With r2SCAN+U, we obtain for MnZn2K3F9 (P4/mmm) a V_zz at the Zn nucleus of -1.70 ×10²¹ V/m², a Zn quadrupolar asymmetry parameter η_Q of 0.00, an absolute value of eQV_zz/h at the zinc nucleus of 5.01 MHz, a highest pure quadrupole resonance frequency of zinc of 1.50 MHz, a V_zz at the Mn nucleus of 2.91 ×10²¹ V/m² and a Mn quadrupolar asymmetry parameter η_Q of 0.00.
Calculations on AuPS4 (P-1) with r2SCAN+rVV10 yield a V_zz at the P nucleus of -1.60 ×10²¹ V/m² and a P quadrupolar asymmetry parameter η_Q of 0.36.
With r2SCAN+rVV10, we obtain for C4H3BrClN3 (P21/c) a V_zz at the Br nucleus of 78.4 ×10²¹ V/m², a Br quadrupolar asymmetry parameter η_Q of 0.07, an absolute value of eQV_zz/h at the bromine nucleus of 585 MHz, a highest pure quadrupole resonance frequency of bromine of 293 MHz, a V_zz at the Cl nucleus of 34.1 ×10²¹ V/m² and a Cl quadrupolar asymmetry parameter η_Q of 0.21.
Calculations on NbSeI3 (C2/c) with r2SCAN+rVV10 yield a V_zz at the Nb nucleus of -11.8 ×10²¹ V/m², a Nb quadrupolar asymmetry parameter η_Q of 0.11, an absolute value of eQV_zz/h at the niobium nucleus of 91.1 MHz, a highest pure quadrupole resonance frequency of niobium of 15.2 MHz, a V_zz at the Se nucleus of 39.2 ×10²¹ V/m² and a Se quadrupolar asymmetry parameter η_Q of 0.11.
Calculations on cubic hafnium(IV) nitride (I-43d) with r²SCAN yield a V_zz at the Hf nucleus of 31.6 ×10²¹ V/m², a Hf quadrupolar asymmetry parameter η_Q of 0.00, an absolute value of eQV_zz/h at the hafnium nucleus of 2574 MHz, a highest pure quadrupole resonance frequency of hafnium of 552 MHz, a V_zz at the N nucleus of 0.94 ×10²¹ V/m² and a N quadrupolar asymmetry parameter η_Q of 0.00.
With r2SCAN+rVV10, we obtain for Bi2SnLa6Te3 (C2/m) a V_zz at the Sn nucleus of 1.56 ×10²¹ V/m², a Sn quadrupolar asymmetry parameter η_Q of 0.46, a V_zz at the Bi nucleus of 4.31 ×10²¹ V/m², a Bi quadrupolar asymmetry parameter η_Q of 0.27, an absolute value of eQV_zz/h at the bismuth nucleus of 44.0 MHz and a highest pure quadrupole resonance frequency of bismuth of 7.29 MHz.
With r²SCAN, we obtain for GaYLaSi (Amm2) a V_zz at the La nucleus of 1.67 ×10²¹ V/m², a La quadrupolar asymmetry parameter η_Q of 0.43, an absolute value of eQV_zz/h at the lanthanum nucleus of 8.29 MHz, a highest pure quadrupole resonance frequency of lanthanum of 1.74 MHz, a V_zz at the Y nucleus of -1.31 ×10²¹ V/m² and an Y quadrupolar asymmetry parameter η_Q of 0.76.
With r²SCAN, we obtain for Ag5Cu2La4 (P2/m) a V_zz at the Cu nucleus of 4.95 ×10²¹ V/m², a Cu quadrupolar asymmetry parameter η_Q of 0.40, an absolute value of eQV_zz/h at the copper nucleus of 26.3 MHz and a highest pure quadrupole resonance frequency of copper of 13.5 MHz.
Calculations on gadolinium oxycarbonate (Cmcm) with r²SCAN yield a V_zz at the Gd nucleus of -6.70 ×10²¹ V/m², a Gd quadrupolar asymmetry parameter η_Q of 0.45, an absolute value of eQV_zz/h at the gadolinium nucleus of 206 MHz, a highest pure quadrupole resonance frequency of gadolinium of 106 MHz, a V_zz at the C nucleus of 2.92 ×10²¹ V/m² and a C quadrupolar asymmetry parameter η_Q of 0.19.
Calculations on TaCuFr2S4 (Fddd) with r2SCAN+rVV10 yield a V_zz at the Fr nucleus of -10.9 ×10²¹ V/m², a Fr quadrupolar asymmetry parameter η_Q of 0.90, a V_zz at the Cu nucleus of -1.39 ×10²¹ V/m², a Cu quadrupolar asymmetry parameter η_Q of 0.18, an absolute value of eQV_zz/h at the copper nucleus of 7.38 MHz and a highest pure quadrupole resonance frequency of copper of 3.71 MHz.
With r²SCAN, we obtain for Zn2GdCeAs2O2 (P4mm) a V_zz at the Gd nucleus of 17.5 ×10²¹ V/m², a Gd quadrupolar asymmetry parameter η_Q of 0.06, an absolute value of eQV_zz/h at the gadolinium nucleus of 538 MHz, a highest pure quadrupole resonance frequency of gadolinium of 269 MHz, a V_zz at the Zn nucleus of -0.85 ×10²¹ V/m² and a Zn quadrupolar asymmetry parameter η_Q of 0.38.
With r²SCAN, we obtain for CoCaAs2 (P4/nmm) a V_zz at the Ca nucleus of -0.96 ×10²¹ V/m², a Ca quadrupolar asymmetry parameter η_Q of 0.31, an absolute value of eQV_zz/h at the calcium nucleus of 0.951 MHz, a highest pure quadrupole resonance frequency of calcium of 0.202 MHz, a V_zz at the Co nucleus of 1.83 ×10²¹ V/m² and a Co quadrupolar asymmetry parameter η_Q of 0.26.
With r2SCAN+rVV10, we obtain for C12H9NO4S2 (P-1) a V_zz at the N nucleus of -10.5 ×10²¹ V/m², a N quadrupolar asymmetry parameter η_Q of 0.30, an absolute value of eQV_zz/h at the nitrogen nucleus of 5.18 MHz and a highest pure quadrupole resonance frequency of nitrogen of 4.28 MHz.
Calculations on ScTiW2C3 (Cm) with r²SCAN yield a V_zz at the Sc nucleus of 1.46 ×10²¹ V/m², a Sc quadrupolar asymmetry parameter η_Q of 0.21, an absolute value of eQV_zz/h at the scandium nucleus of 7.79 MHz, a highest pure quadrupole resonance frequency of scandium of 1.66 MHz, a V_zz at the Ti nucleus of 2.00 ×10²¹ V/m² and a Ti quadrupolar asymmetry parameter η_Q of 0.14.
Calculations on barium zirconium selenide (Pm-3m) with r2SCAN+rVV10 yield a V_zz at the Ba nucleus of 0.00 ×10²¹ V/m², a V_zz at the Zr nucleus of 0.00 ×10²¹ V/m², a V_zz at the Se nucleus of 1.71 ×10²¹ V/m² and a Se quadrupolar asymmetry parameter η_Q of 0.00.
With r2SCAN+rVV10, we obtain for AlPbRbTe3 (Cmcm) a V_zz at the Al nucleus of -2.45 ×10²¹ V/m², an Al quadrupolar asymmetry parameter η_Q of 0.40, an absolute value of eQV_zz/h at the aluminum nucleus of 8.67 MHz and a highest pure quadrupole resonance frequency of aluminum of 2.53 MHz.
Calculations on Au5Pd6As (Immm) with r²SCAN yield a V_zz at the As nucleus of 7.18 ×10²¹ V/m², an As quadrupolar asymmetry parameter η_Q of 0.10, an absolute value of eQV_zz/h at the arsenic nucleus of 54.0 MHz and a highest pure quadrupole resonance frequency of arsenic of 27.1 MHz.
With r²SCAN, we obtain for Zn2Cu3Pd4 (P-3m1) a V_zz at the Zn nucleus of 1.10 ×10²¹ V/m², a Zn quadrupolar asymmetry parameter η_Q of 0.01, an absolute value of eQV_zz/h at the zinc nucleus of 3.23 MHz and a highest pure quadrupole resonance frequency of zinc of 0.970 MHz.
Calculations on Fr2ZrTe3O12 (R-3m) with r²SCAN yield a V_zz at the Te nucleus of -18.4 ×10²¹ V/m² and a Te quadrupolar asymmetry parameter η_Q of 0.31.
With r²SCAN, we obtain for CaSc2Rh3 (P4/mmm) a V_zz at the Ca nucleus of -1.46 ×10²¹ V/m², a Ca quadrupolar asymmetry parameter η_Q of 0.00, an absolute value of eQV_zz/h at the calcium nucleus of 1.44 MHz, a highest pure quadrupole resonance frequency of calcium of 0.308 MHz, a V_zz at the Sc nucleus of 0.38 ×10²¹ V/m² and a Sc quadrupolar asymmetry parameter η_Q of 0.00.
Calculations on InPdZr (P6_3/mmc) with r²SCAN yield a V_zz at the Zr nucleus of -0.57 ×10²¹ V/m², a Zr quadrupolar asymmetry parameter η_Q of 0.00, an absolute value of eQV_zz/h at the zirconium nucleus of 2.42 MHz, a highest pure quadrupole resonance frequency of zirconium of 0.727 MHz, a V_zz at the Pd nucleus of 6.09 ×10²¹ V/m² and a Pd quadrupolar asymmetry parameter η_Q of 0.00.
Calculations on Pd3CdK4O8 (C2/m) with r²SCAN yield a V_zz at the Cd nucleus of 24.6 ×10²¹ V/m² and a Cd quadrupolar asymmetry parameter η_Q of 0.23.
Calculations on AgMg2La8 (C2/m) with r²SCAN yield a V_zz at the Mg nucleus of 0.15 ×10²¹ V/m², a Mg quadrupolar asymmetry parameter η_Q of 0.71, an absolute value of eQV_zz/h at the magnesium nucleus of 0.702 MHz, a highest pure quadrupole resonance frequency of magnesium of 0.195 MHz, a V_zz at the Ag nucleus of -1.78 ×10²¹ V/m² and an Ag quadrupolar asymmetry parameter η_Q of 0.71.
With r²SCAN, we obtain for PdNaKF6 (P312) a V_zz at the K nucleus of -0.99 ×10²¹ V/m², a K quadrupolar asymmetry parameter η_Q of 0.00, an absolute value of eQV_zz/h at the potassium nucleus of 1.45 MHz, a highest pure quadrupole resonance frequency of potassium of 0.723 MHz, a V_zz at the Na nucleus of 0.81 ×10²¹ V/m² and a Na quadrupolar asymmetry parameter η_Q of 0.00.